| Compound | Space group | Case | Theory | Remark | Result |
|---|---|---|---|---|---|
| CaMnInCl5 | C2/c | - | r²SCAN+U+rVV10 | - | maximum spin moment within an atomic sphere 4.35 Bohr magnetons |
| Co2YSi2 | I4/mmm, no. 139 | at 20 GPa | DFT-PBEsol | - | DOS near E_F (about ±0.2 eV) 0.490 states/eV per atom |
| TaSeO5 | P1, no. 1 | - | DFT-r2SCAN | signs depend on the cell's orientation | lattice-mediated part of the Pockels coefficient r22 3.00 pm/V; lattice-mediated part of the Pockels coefficient r53 -1.92 pm/V; lattice-mediated part of the Pockels coefficient r51 1.92 pm/V; lattice-mediated part of the Pockels coefficient r11 -1.53 pm/V; lattice-mediated part of the Pockels coefficient r62 -1.47 pm/V; lattice-mediated part of the Pockels coefficient r43 1.43 pm/V |
| Y5Sb4Se | I4/mmm | - | r²SCAN+rVV10 | - | plasma energy 3.05 eV; Fermi-surface rms average of v_F 6.88 ×10⁵ m/s; resistivity–mean free path product (ρλ) 37.2 ×10⁻¹⁶ Ω m²; lowest plasma frequency ω_p 2.68 eV; maximum plasma frequency 3.21 eV; ρλ along the most favorable axis 33.5 ×10⁻¹⁶ Ω m² |
| Ba5PdAu2N | Cmc21 | - | DFT-r2SCAN | - | principal EFG component V_zz at the N site -1.29 ×10²¹ V/m²; EFG asymmetry parameter η at the N site 0.39; absolute value of the nuclear quadrupole coupling constant of nitrogen 0.636 MHz; highest ν_NQR(N) 0.539 MHz |
| Sc6As2P3S | C2/m, no. 12 | - | DFT-r2SCAN | - | Bader volume averaged over Sc sites 10.7 Å^3; Bader volume averaged over As sites 28.9 Å^3; Bader volume averaged over P sites 27.4 Å^3; Bader volume averaged over S sites 26.0 Å^3 |
| TcK4O5 | I4, no. 79 | - | DFT-r2SCAN | - | N_V (300 K) 1.1e+21 per cm³; E(VB) − E(VB−1) in the spin channel of the valence-band maximum 1.70 eV; energy distance to the opposite-spin VBM 1.45 eV |
| Nb13Au3 | Pmmm | - | DFT-r2SCAN | - | real part ε_1 of the complex permittivity for 633 nm light -8.9; ε″(633 nm) 32 |